Simulation summary

rhombohedral Sb2Te3 (0001)/cubic GeTe (111) | r2SCAN+rVV10 | W_sep 0.485 J/m^2 | shortest nearest-neighbor distance across the interface 3.13 Å
cubic Cr3Si (110)/cubic CoSb3 (110) | r2SCAN+rVV10 (remark: this method failed a lab check: work of separation) | W_sep 3.73 J/m^2
I4/mmm In(101) on Imm2 Cu2SnTe3(010) | r2SCAN+rVV10 | W_sep 0.592 J/m^2 | shortest nearest-neighbor distance across the interface 2.66 Å | Φ(film) − Φ(substrate) -0.552 eV
orthorhombic Al4CO4 (110)/trigonal CaSb2O6 (11-20) | r2SCAN+rVV10 | W_sep 2.30 J/m^2 | shortest nearest-neighbor distance across the interface 1.79 Å | interface dipole Δ -0.16 eV
hexagonal LiPd (0001)/trigonal V6C5 (0001) | r2SCAN+rVV10 | W_sep 3.57 J/m^2 | shortest nearest-neighbor distance across the interface 1.96 Å | Φ(film) − Φ(substrate) -0.204 eV
Fm-3m HfN(100) on Pm-3m NdHg(110) | r2SCAN+rVV10 | W_sep 1.92 J/m^2 | shortest nearest-neighbor distance across the interface 2.75 Å | Φ(film) − Φ(substrate) -1.26 eV
monoclinic Bi2O3 (11-1)/tetragonal ZrO2 (101) | r2SCAN+rVV10 | W_sep 1.05 J/m^2 | shortest nearest-neighbor distance across the interface 2.04 Å | interface dipole Δ -1.14 eV
cubic Cr (111)/cubic Cs2PbCl6 (111) | r2SCAN+rVV10 (remark: this method failed a lab check: work of separation) | W_sep 2.38 J/m^2
cubic HfO2 (110)/cubic NbFeSb (110) | r2SCAN+rVV10 | W_sep 1.87 J/m^2 | shortest nearest-neighbor distance across the interface 1.99 Å | interface dipole Δ -2.42 eV
hexagonal SrIn2P2 (0001)/InSe (0001) (P-6m2) | r2SCAN+rVV10 | W_sep 0.816 J/m^2 | shortest nearest-neighbor distance across the interface 3.24 Å | interface dipole Δ -0.252 eV
rhombohedral La2GeI2 (0001)/cubic GaAs (111)B | r2SCAN+rVV10 | W_sep 0.204 J/m^2 | shortest nearest-neighbor distance across the interface 2.95 Å | interface dipole Δ -0.439 eV
hexagonal Tc (0001)/rhombohedral CdCl2 (0001) | r2SCAN+rVV10 (remark: this method failed a lab check: work of separation) | W_sep 0.726 J/m^2
tetragonal CsAgO (110)/tetragonal ZnSnSb2 (101) | r2SCAN+rVV10 | W_sep 0.571 J/m^2 | shortest nearest-neighbor distance across the interface 2.00 Å | interface dipole Δ -3.26 eV
hexagonal Lu (10-10)/orthorhombic HfSi2 (001) | r2SCAN+rVV10 | W_sep 2.75 J/m^2 | shortest nearest-neighbor distance across the interface 2.66 Å | Φ(film) − Φ(substrate) -0.82 eV
cubic Nb3Sn (100)/hexagonal Ta2GaC (0001) | r2SCAN+rVV10 | W_sep 4.39 J/m^2 | shortest nearest-neighbor distance across the interface 2.86 Å | Φ(film) − Φ(substrate) -0.911 eV
Fm-3m Pt(111) on Pm-3m YPd3(111), fit 2 | r2SCAN+rVV10 | W_sep 4.10 J/m^2 | shortest nearest-neighbor distance across the interface 2.78 Å | Φ(film) − Φ(substrate) 1.57 eV
Ag (001) bonded to N-terminated tungsten carbide-structured TaN (10−12) | r2SCAN+rVV10 | W_sep 1.25 J/m^2 | min(W_sep, 2γ_metal) 1.25 J/m^2 | θc 92 deg | vertical distance across the interface 1.87 Å
P2/c GdTaO4(11-1) on P63mc ZnS(10-10) | r2SCAN+rVV10 | W_sep 0.781 J/m^2 | shortest nearest-neighbor distance across the interface 1.94 Å | interface dipole Δ -0.750 eV
orthorhombic Co2Si (001)/orthorhombic LaYO3 (001) | r2SCAN+rVV10 (remark: this method failed a lab check: work of separation) | W_sep 2.03 J/m^2
cubic LaSb (100)/rhombohedral MgCN2 (01-12) | r2SCAN+rVV10 (remark: this method failed a lab check: work of separation) | W_sep 0.51 J/m^2
cubic TaRuSb (100)/cubic InP (100), coincidence cell 2 | r2SCAN+rVV10 | W_sep 2.27 J/m^2 | shortest nearest-neighbor distance across the interface 2.34 Å | interface dipole Δ -0.286 eV
cubic Ag (111)/cubic Pd16S7 (110) | r2SCAN+rVV10 | W_sep 2.26 J/m^2 | shortest nearest-neighbor distance across the interface 2.59 Å
Fm-3m TaC(100) on Ia-3 Lu2O3(100) | r2SCAN+rVV10 (remark: this method failed a lab check: work of separation) | W_sep 1.28 J/m^2
cubic CaF2 (110)/orthorhombic GdAlO3 (001) | r2SCAN+rVV10 | W_sep 1.29 J/m^2 | shortest nearest-neighbor distance across the interface 2.22 Å | interface dipole Δ -1.78 eV